NbTe2Br2 in P-1, +1.5% biaxial strain in the (001) plane by PET-OMat-S+D3(BJ) (machine-learned potential) (remark: without LO-TO splitting) -> maximum zone-center phonon frequency (no LO-TO splitting) 253 cm^-1
CGe3Mo5 in P63/mcm by r²SCAN (remark: without LO-TO splitting) -> maximum zone-center phonon frequency (no LO-TO splitting) 679 cm^-1
Ba2HgP2 in I4/mmm by r²SCAN (remark: without LO-TO splitting) -> maximum zone-center phonon frequency (no LO-TO splitting) 338 cm^-1
AsB2N in P-4m2, under biaxial strain of +1% in the (001) plane by PBEsol (remark: without LO-TO splitting) -> maximum zone-center phonon frequency (no LO-TO splitting) 829 cm^-1